Simulation summary

| crystal | symmetry | theory | remark | unit cell volume [Å³] | number of atoms in the cell | volume per atom [Å³] |
|---|---|---|---|---|---|---|
| Bi2Fe | I4/mcm | HSE06 | doubtful | 291.8 | 12 | 24.32 |
| Ag2HgSSe3Sn | Cm | BEEF-vdW | - | 465.2 | 16 | 29.08 |